1. ScPt2Si in Cmcm: r²SCAN volume of the unit cell (Z = 4) 253.9 Å³, volume per atom 15.87 Å³
2. TlNaCl2 in P4/mmm: GGA-PBE conventional cell volume 103.6 Å³, number of atoms in the cell 4, volume per atom 25.91 Å³
3. NaNb6Ge6Sb6 in I4/mmm: r2SCAN+rVV10 conventional cell volume 754.3 Å³, number of formula units Z 2, volume per atom 19.85 Å³
4. Mn4Pd3Ni in P4/mmm: GGA-PBEsol cell volume V (Z = 1) 110.1 Å³
5. YHfRuAg in P4mm: r2SCAN+SOC unit cell volume 80.03 Å³, number of atoms in the cell 4
6. Sr3CaS4 in Cmmm: LDA unit cell volume 398.6 Å³, number of formula units Z 2
7. Cu2ZnGeSe4 in I-4: r²SCAN unit cell volume 348.3 Å³, number of formula units Z 2
8. ZrIrSi in P-62m: r²SCAN unit-cell volume 143.6 Å³, number of formula units Z 3
9. Ba3W2O9 in R-3m: SOGGA volume of the unit cell (hexagonal axes) 578.9 Å³, number of formula units Z 3, volume per atom 13.78 Å³
10. ZnZrF6 in R-3: r²SCAN unit cell volume (hexagonal axes) 351.8 Å³, number of atoms in the cell 24
11. RbVMoO6 in Cc: r²SCAN volume of the unit cell 519.8 Å³, number of atoms in the cell 36
12. CaCd3F8 in Pm-3m: GGA-PBE conventional cell volume (12 atoms) 165.5 Å³, volume per atom 13.79 Å³
13. Sr3PbO4 in Pm-3m: HSE volume of the conventional unit cell (Z = 1) 138.5 Å³
14. CuAg7 in Fm-3m: GFN1-xTB (tight binding) cell volume V (32 atoms) 587.7 Å³
15. LuMg2NbN4 in C2/c: r²SCAN cell volume (32 atoms) 361.0 Å³, volume per atom 11.28 Å³
16. Al5PSb4 in R3m: HSE cell volume V (hexagonal axes) 823.9 Å³, number of atoms in the cell 30, volume per atom 27.46 Å³